cubic PdSi2 (Fm-3m) by r²SCAN => volume of the unit cell (12 atoms) 191.9 Å³
monoclinic InSb2S4Cl (C2/m) by GGA-PBE => unit cell volume 832.0 Å³, number of formula units Z 4
tetragonal NbVC (P4/nmm) by PET-MAD-S 1.6 (machine-learned potential) => cell volume 73.01 Å³, number of atoms in the cell 6, volume per atom 12.17 Å³
tetragonal MnFe3Ga4 (P4/mmm) by DFT-LDA => volume of the unit cell (8 atoms) 91.40 Å³
monoclinic InGa5N2As4 (Pm) by GGA-PBE => volume of the conventional unit cell 242.4 Å³, number of atoms in the cell 12
orthorhombic Zr4SnC2 (Cmcm) by r²SCAN => unit cell volume (28 atoms) 486.4 Å³
orthorhombic LiCaBi (Pnma) by r²SCAN => conventional cell volume 312.2 Å³, number of formula units Z 4, volume per atom 26.02 Å³
CoAgNi (P3m1) by vdW-DF (remark: doubtful) => volume of the unit cell (3 atoms) 42.62 Å³
Hf29TiO32N18 (Cm) by r²SCAN => unit-cell volume 2216 Å³, number of atoms in the cell 160
Cd4ZnSe5 (I-4m2) by Stillinger-Weber (force field) => volume of the conventional unit cell 532.4 Å³, number of atoms in the cell 20
rhombohedral MgCd3STe3 (R3m) by r²SCAN => unit cell volume (hexagonal axes) 774.0 Å³, number of atoms in the cell 24
CoCu2Ni (Cm) by optB88-vdW => volume of the conventional unit cell 90.05 Å³, number of atoms in the cell 8
rhombohedral Sc5Hf3C8 (R-3m) by GGA-PBEsol => cell volume V (hexagonal axes) 591.8 Å³, number of formula units Z 3
La2Cu2Ag (Cmmm) by r²SCAN => cell volume V (Z = 2) 232.5 Å³
tetragonal Fe2Ni9As (P4/mmm) by r²SCAN => unit cell volume (Z = 1) 131.9 Å³, volume per atom 11.00 Å³
tetragonal cadmium iodide (P42/nmc) by GGA-PBE => conventional cell volume (Z = 2) 290.6 Å³, volume per atom 48.43 Å³
rhombohedral manganese carbonate (R3) by r2SCAN+U => unit cell volume (hexagonal axes, 120 atoms) 1256 Å³
tetragonal SnCuO2 (P4mm) by r2SCAN+D3(BJ) => conventional cell volume (4 atoms) 63.08 Å³, volume per atom 15.77 Å³
rhombohedral Ag3Mn3VS8 (R-3m) by GGA-PBEsol => volume of the unit cell (hexagonal axes, 45 atoms) 764.9 Å³
tetragonal Fe3PtPd2 (P4/mmm) by LAK => unit-cell volume (6 atoms) 87.46 Å³
tetragonal La2Rh2Pd (P4/mbm) by GGA-PBEsol => cell volume V 209.3 Å³, number of atoms in the cell 10
monoclinic TaWMo2C4 (P2/m) by HSE => unit-cell volume (Z = 1) 82.99 Å³
trigonal Pt2Be2Si (P3m1) by r²SCAN => cell volume V 65.75 Å³, number of formula units Z 1, volume per atom 13.15 Å³
monoclinic CuGaOS (P21/c) by PET-OMat-S (machine-learned potential) => unit cell volume (16 atoms) 278.3 Å³, volume per atom 17.40 Å³
tetragonal MoRu (P4/nmm) by PET-OMAD-S (machine-learned potential) => unit cell volume (4 atoms) 58.55 Å³
tetragonal In2Au4PBi (I4/mmm) by GGA-PBEsol => unit cell volume 346.7 Å³, number of formula units Z 2
tetragonal ZnBe3Te4 (I-42m) by r²SCAN => cell volume 384.5 Å³, number of formula units Z 2
hexagonal TmNb3MoS8 (P63/mmc) by r²SCAN => cell volume V 506.5 Å³, number of atoms in the cell 26
LiMgHgP (F-43m) by HSE => unit cell volume 291.2 Å³, number of atoms in the cell 16
Hf3Ru (Immm) by optPBE-vdW => unit-cell volume (8 atoms) 157.3 Å³
rhombohedral LiSc2Po2Te2 (R-3m) by r2SCAN+rVV10 => volume of the unit cell (hexagonal axes) 611.7 Å³, number of atoms in the cell 21
NaAuTe2 (C2/m) by PET-OMat-S (machine-learned potential) => volume of the unit cell (8 atoms) 263.6 Å³